First-principles data

NaTlPu2Cl8 (P2/m, no. 10)
functional: r2SCAN+rVV10
sizes of spin moments (with spin-orbit coupling, Pu): 4.51 μB